Simulation summary

PbTlCs (No. 8) was studied in DFT (r2SCAN), where its formation energy from the elements equals -0.26 eV per atom.

BaCu2AlSe4 (I222) was studied in r2SCAN+rVV10, where its formation energy from the elements equals -0.96 eV per atom.

Within DFT (r2SCAN), Pd3La2GeSi4 (No. 115) is found to have a formation energy from the elements of -0.81 eV per atom.

Ag2Cu2InSn (I4mm) was studied in DFT (LDA) (remark: doubtful: it includes the strain energy of another functional's geometry), where its formation energy from the elements equals 0.05 eV per atom.

V3MgO7 (No. 62) was studied in r2SCAN+U, where its formation energy from the elements equals -2.57 eV per atom.

GaZnON (No. 26) was studied in DFT (r2SCAN), where its formation energy from the elements equals -1.11 eV per atom.

MnV3(PO4)4 (Pm) was studied in r2SCAN+U, where its formation energy from the elements equals -2.48 eV per atom.

Cs2Y2PaSe6 (C2/m) was studied in r2SCAN+rVV10, where its formation energy from the elements equals -1.94 eV per atom.

Within vdW-DF3-opt2, half-Heusler PbPtZr is found to have a formation energy from the elements of -0.75 eV per atom.

Within r2SCAN+rVV10, IrTlNa2Cl8 (No. 10) is found to have a formation energy from the elements of -1.26 eV per atom.

Within r2SCAN+U, Cu2Mg(PO4)2 (P1) is found to have a formation energy from the elements of -2.16 eV per atom.

ordered Hg0.5Zn0.5Se0.5S0.5 (No. 24) was studied in DFT (r2SCAN), where its formation energy from the elements equals -0.56 eV per atom.

Within DFT (r2SCAN), Al6ZrHf2 (No. 191) is found to have a formation energy from the elements of -0.42 eV per atom.

Ga3Au4Zr2 (No. 12) was studied in DFT (r2SCAN), where its formation energy from the elements equals -0.44 eV per atom.

LiNbIrIn (F-43m) was studied in BEEF-vdW, where its formation energy from the elements equals -0.39 eV per atom.

Within r2SCAN+U, perovskite CrPrO3 is found to have a formation energy from the elements of -3.13 eV per atom.

Within r2SCAN+U, ScCu2O4 (No. 15) is found to have a formation energy from the elements of -1.84 eV per atom.

Within HSE06+D3, GaCdCuS3 (No. 9) is found to have a formation energy from the elements of -0.71 eV per atom.

YTeI (Pmmn) was studied in r2SCAN+rVV10, where its formation energy from the elements equals -1.65 eV per atom.

Within DFT (r2SCAN), CrAgSe2 (No. 164) is found to have a formation energy from the elements of -0.56 eV per atom.

Cu2Mg9Y (No. 141) was studied in DFT (r2SCAN), where its formation energy from the elements equals -0.03 eV per atom.

Within DFT (r2SCAN), ZnCa3Ba (No. 11) is found to have a formation energy from the elements of -0.06 eV per atom.

Nb4VRu (P4/mmm) was studied in SevenNet-0 (machine-learned potential), where its formation energy from the elements equals -0.05 eV per atom.

LiCd4TeSe3 (R3m) (no spin) was studied in r2SCAN+rVV10, where its formation energy from the elements equals -0.60 eV per atom.

Within DFT (r2SCAN), BiPt5Pd (No. 123) is found to have a formation energy from the elements of -0.04 eV per atom.

A random alloy of Ba0.743Ca0.257F2 (Fm-3m) was studied in DFT (r2SCAN), where its formation energy from the elements equals -4.16 eV per atom.

CuLaO3 (No. 167) was studied in DFT (PBEsol), where its formation energy from the elements equals -2.08 eV per atom.

Within DFT (PBEsol), SbTe2 (C2/m) is found to have a formation energy from the elements of -0.06 eV per atom.

In4Pd4Y3 (No. 71) was studied in DFT (r2SCAN), where its formation energy from the elements equals -0.78 eV per atom.

Within DFT (r2SCAN), Pt7Pd (No. 225) is found to have a formation energy from the elements of -0.02 eV per atom.

Within DFT (PBEsol), Cu2UGe2 (No. 129) is found to have a formation energy from the elements of -0.14 eV per atom.

Hf3Nb2B6 (Cmmm) was studied in DFT (r2SCAN), where its formation energy from the elements equals -0.89 eV per atom.